Simulation summary

formula	symmetry	method	result
orthorhombic HgLaRbTe3	Cmcm, #63	r2SCAN+rVV10	conventional cell volume (Z = 4) 887.5 Å³; volume per atom 36.98 Å³
InBC	P-6m2	r2SCAN meta-GGA	conventional cell volume 37.12 Å³; number of atoms in the cell 3
monoclinic Ti2ZrHfSi3Ge	Pm, #6	PET-OMAD-S (machine-learned potential)	conventional cell volume 128.6 Å³; number of formula units Z 1
cubic lutetium disilicate	Fd-3m, #227	r2SCAN meta-GGA	conventional cell volume 860.4 Å³; number of formula units Z 8; volume per atom 9.777 Å³
orthorhombic PdNiV8	Cmmm, #65	PET-OMat-S (machine-learned potential)	conventional cell volume (Z = 2) 268.7 Å³; volume per atom 13.44 Å³
cubic Sn2Ti6B	Fm-3m, #225	r2SCAN meta-GGA	conventional cell volume 606.2 Å³; number of formula units Z 4
CaCu5-type Co5La	-	DFT (PBEsol)	conventional cell volume 82.50 Å³; number of formula units Z 1
orthorhombic PtSr2CdO5	Immm, #71	r2SCAN meta-GGA	conventional cell volume (Z = 2) 263.6 Å³